Ni12In2AlGa in I4/mmm
functional: SevenNet-l3i5 (machine-learned potential)
cell volume V: 389.7 Å³
number of formula units Z: 2
volume per atom: 12.18 Å³